According to DFT (r2SCAN), Mg2TaAl5 (I4/mmm) has a nearest neighbours (Al–Al) of 2.78 Å, a nearest neighbours (Ta–Al) of 2.78 Å and a nearest neighbours (Mg–Mg) of 2.79 Å.
According to DFT (r2SCAN), Zr3Ni3As4 (#220) has a nearest neighbours (Ni–As) of 2.40 Å and a nearest neighbours (Zr–Ni) of 2.64 Å.